DFT results

| formula | symmetry | system | method | remark | result |
|---|---|---|---|---|---|
| A-type O$_3$Y$_2$ | #164 | carbon replacing oxygen (C$_\text{O}$), site 1a at 0 0 0 | r²SCAN with HSE06 band edges | further charges may be stable | transition level ε(4+/2+) measured from the VBM 2.42 eV; transition level ε(4+/2+) measured down from the CBM 3.33 eV; transition level ε(2+/+) measured from the VBM 2.70 eV; transition level ε(2+/+) measured down from the CBM 3.05 eV; transition level ε(+/0) measured from the VBM 2.71 eV; transition level ε(+/0) measured down from the CBM 3.04 eV |
| Se$_3$TeZn$_4$ | #215 | tellurium-on-zinc antisite defect (Te$_\text{Zn}$) | DD-RSH-CAM | - | transition level ε(2+/+) measured from the VBM 0.60 eV; transition level ε(2+/+) measured down from the CBM 2.01 eV; transition level ε(+/0) measured from the VBM 0.93 eV; transition level ε(+/0) measured down from the CBM 1.68 eV; transition level ε(0/-) measured from the VBM 2.05 eV; transition level ε(0/-) measured down from the CBM 0.56 eV |
| Ga$_4$LaNaS$_8$ | #70 | sulfur-site vacancy (V$_\text{S}$), site 32h at 0.0 0.0 0.58 | DFT-HSE06 | further charges may be stable | transition level ε(2+/0) measured from the VBM 1.79 eV; transition level ε(2+/0) measured down from the CBM 1.43 eV; transition level ε(0/2-) measured from the VBM 3.02 eV; transition level ε(0/2-) measured down from the CBM 0.20 eV |
| amorphous Al3O3N | - | Eu on Al's site, mean over sites | DFT-r2SCAN | the same calculation in HSE06 failed its lab check in oxides; a learned potential made the glass | transition level ε(+/0) measured from the VBM 0.30 eV; transition level ε(0/-) measured from the VBM 2.25 eV |
| CsSm(CO3)2 | C2/c | Mg on Sm's site | r²SCAN with HSE06 band edges | further charges may be stable; 4f levels left out | transition level ε(0/-) measured from the VBM 1.98 eV; transition level ε(0/-) measured down from the CBM 4.06 eV |
| BiFSe$_2$Sr | #129 | fluorine-site vacancy (V$_\text{F}$) | DD-RSH-CAM | By its imaginary polar vibration the perfect crystal would distort at 0 K, and these numbers are for the undistorted form | transition level ε(+/0) measured from the VBM 0.93 eV; transition level ε(+/0) measured down from the CBM 0.00 eV |
| 2H-AlN | - | sulfur replacing nitrogen (S$_\text{N}$) | DFT-HSE06 | at or just beyond a band edge in HSE06 | transition level ε(0/-) measured from the VBM 5.71 eV; transition level ε(0/-) measured down from the CBM -0.11 eV |
| Aurivillius-phase Bi$_2$CaO$_9$Ta$_2$ | #36 | dysprosium replacing calcium (Dy$_\text{Ca}$) | DFT-HSE06 | further charges may be stable; 4f levels left out | transition level ε(+/0) measured from the VBM 4.25 eV; transition level ε(+/0) measured down from the CBM 0.00 eV |
| Ca$_3$Ge$_2$Sr | #26 | arsenic replacing germanium (As$_\text{Ge}$), site 2b at 0.5 0.15 0.28 | DFT-HSE06 | - | transition level ε(+/0) measured from the VBM 0.82 eV; transition level ε(+/0) measured down from the CBM 0.00 eV |
| H-type La$_2$O$_7$Si$_2$ | - | hydrogen in an interstitial position (H$_\text{i}$) | DFT-HSE06 | - | transition level ε(+/-) measured from the VBM 4.33 eV; transition level ε(+/-) measured down from the CBM 2.55 eV |
| corundum (Al$_2$O$_3$) | - | calcium replacing aluminum (Ca$_\text{Al}$) | DFT-HSE06 | - | transition level ε(2+/+) measured from the VBM 0.24 eV; transition level ε(2+/+) measured down from the CBM 7.86 eV; transition level ε(+/0) measured from the VBM 0.64 eV; transition level ε(+/0) measured down from the CBM 7.47 eV; transition level ε(0/-) measured from the VBM 0.99 eV; transition level ε(0/-) measured down from the CBM 7.12 eV |
| rutile TiO2 | P42/mnm | Sc on Ti's site | r²SCAN with HSE06 band edges | further charges may be stable | transition level ε(+/-) measured from the VBM 0.04 eV |
| wurtzite GaN | - | zinc–carbon complex (Zn$_\text{Ga}$–C$_\text{Ga}$) | DFT-HSE06 | - | transition level ε(+/0) measured from the VBM 0.99 eV; transition level ε(+/0) measured down from the CBM 2.21 eV |
| HfZrO4 | Pc | W on Hf's site next to Y on Hf's site, an ordered alloy | DFT-r2SCAN | some electrons of W_Hf–Y_Hf(-4) may be the host's own | transition level ε(2-/4-) measured from the VBM 4.19 eV |
| delafossite AlCuO$_2$ | #166 | chlorine replacing oxygen (Cl$_\text{O}$) | r²SCAN with HSE06 band edges | - | transition level ε(+/0) measured from the VBM 3.36 eV; transition level ε(+/0) measured down from the CBM 0.12 eV |
| CaSc2TiO6 | R3 | Sc vacancy, site 3a at 0 0 0.72 | r²SCAN with HSE06 band edges | further charges may be stable | transition level ε(0/3-) measured from the VBM 1.57 eV; transition level ε(0/3-) measured down from the CBM 3.63 eV |
| Mg$_2$OSe | #59 | selenium-on-oxygen antisite defect (Se$_\text{O}$) | r²SCAN with HSE06 band edges | - | transition level ε(+/0) measured from the VBM 0.51 eV; transition level ε(+/0) measured down from the CBM 3.06 eV |
| As$_2$Be | #15 | sulfur replacing arsenic (S$_\text{As}$), site 8f at 0.17 0.06 0.93 | DFT-HSE06 | - | transition level ε(+/0) measured from the VBM 0.53 eV; transition level ε(+/0) measured down from the CBM 0.49 eV |
| spinel Y2MgS4 | Fd-3m | S vacancy | DD-RSH-CAM | further charges may be stable | transition level ε(2+/+) measured from the VBM 2.71 eV; transition level ε(2+/+) measured down from the CBM 0.75 eV; transition level ε(+/0) measured from the VBM 3.18 eV; transition level ε(+/0) measured down from the CBM 0.27 eV |
| BBiO$_3$ | #14 | lead replacing bismuth (Pb$_\text{Bi}$) | DD-RSH-CAM | - | transition level ε(+/-) measured from the VBM 1.43 eV; transition level ε(+/-) measured down from the CBM 3.95 eV |
| F$_6$IrY | #148 | fluorine-site vacancy (V$_\text{F}$) | DFT-HSE06 | - | transition level ε(+/0) measured from the VBM 0.84 eV; transition level ε(+/0) measured down from the CBM 3.66 eV; transition level ε(0/-) measured from the VBM 2.48 eV; transition level ε(0/-) measured down from the CBM 2.02 eV |
| fluorite CeO$_2$ | - | aluminum in an interstitial position (Al$_\text{i}$) | r²SCAN with HSE06 band edges | further charges may be stable | transition level ε(3+/2+) measured from the VBM 2.88 eV; transition level ε(3+/2+) measured down from the CBM 0.64 eV |
| CdZnS2 | Pmc21 | Al on Zn's site | r²SCAN with HSE06 band edges | - | transition level ε(+/0) measured from the VBM 2.58 eV; transition level ε(+/0) measured down from the CBM 0.03 eV |
| cubic InP | #216 | vacancy–sulfur complex (V$_\text{In}$–S$_\text{P}$) | DFT-r2SCAN | S_P–v_In can rearrange into a lower defect | transition level ε(0/-) measured from the VBM 0.22 eV; transition level ε(-/2-) measured from the VBM 0.47 eV |
| β-N$_4$Si$_3$ | #176 | lead replacing silicon (Pb$_\text{Si}$) | DD-RSH-CAM | - | transition level ε(0/2-) measured from the VBM 4.09 eV; transition level ε(0/2-) measured down from the CBM 2.83 eV; transition level ε(2-/4-) measured from the VBM 6.62 eV; transition level ε(2-/4-) measured down from the CBM 0.29 eV |
| As$_2$O$_7$Ti | #15 | titanium-site vacancy (V$_\text{Ti}$) | r²SCAN with HSE06 band edges | further charges may be stable | transition level ε(4+/2+) measured from the VBM 1.29 eV; transition level ε(4+/2+) measured down from the CBM 3.29 eV; transition level ε(2+/0) measured from the VBM 1.93 eV; transition level ε(2+/0) measured down from the CBM 2.65 eV; transition level ε(0/2-) measured from the VBM 2.42 eV; transition level ε(0/2-) measured down from the CBM 2.17 eV |
| orthorhombic CaO$_3$Zr | #62 | interstitial oxygen (O$_\text{i}$) | DFT-HSE06 | - | transition level ε(3+/2+) measured from the VBM 0.21 eV; transition level ε(3+/2+) measured down from the CBM 5.45 eV; transition level ε(2+/0) measured from the VBM 0.88 eV; transition level ε(2+/0) measured down from the CBM 4.78 eV; transition level ε(0/2-) measured from the VBM 2.85 eV; transition level ε(0/2-) measured down from the CBM 2.81 eV |
| Mg3ZnO4 | Pm-3m | N on O's site, site 3d at 0.5 0 0 | r²SCAN with HSE06 band edges | - | transition level ε(0/-) measured from the VBM 1.61 eV; transition level ε(0/-) measured down from the CBM 2.59 eV |
| a-Zr$_2$Al$_2$O$_7$ | - | vanadium replacing zirconium, mean over sites | DFT-HSE06 | this method failed its lab check; a learned potential made the glass | transition level ε(+/0) measured from the VBM 1.87 eV; transition level ε(+/0) measured down from the CBM 3.41 eV; transition level ε(0/-) measured from the VBM 2.84 eV; transition level ε(0/-) measured down from the CBM 2.43 eV; transition level ε(-/2-) measured from the VBM 4.45 eV; transition level ε(-/2-) measured down from the CBM 0.82 eV |
| monoclinic HfO$_2$ | #14 | sulfur–lutetium complex (S$_\text{O}$–Lu$_\text{Hf}$) | PBE0 | a level of Lu_Hf–S_O may be missing | transition level ε(3+/+) measured from the VBM 2.08 eV; transition level ε(+/-) measured from the VBM 2.69 eV |
| cubic pyrochlore Ge$_2$O$_7$Y$_2$ | - | interstitial yttrium (Y$_\text{i}$) | DFT-HSE06 | further charges may be stable | transition level ε(3+/2+) measured from the VBM 3.12 eV; transition level ε(3+/2+) measured down from the CBM 2.07 eV; transition level ε(2+/+) measured from the VBM 3.69 eV; transition level ε(2+/+) measured down from the CBM 1.50 eV; transition level ε(+/0) measured from the VBM 5.17 eV; transition level ε(+/0) measured down from the CBM 0.02 eV |
| Cd$_7$HgTe$_8$ | #216 | lithium replacing cadmium (Li$_\text{Cd}$), site 24g at 0.0 0.25 0.25 | DFT-HSE06 | further charges may be stable | transition level ε(+/-) measured from the VBM 0.11 eV; transition level ε(+/-) measured down from the CBM 1.16 eV |